cubic KNa2P (space group No. 225) by derived from G0W0 with the Wannier-Mott model (from r2SCAN) => computed absolute difference between the optical band gap and 3.1 eV 0.82 eV
cubic BaSr3O4 (space group No. 221) by derived from G0W0 with the Bethe-Salpeter equation (from r2SCAN) => computed absolute difference between the optical band gap and 3.1 eV 1.08 eV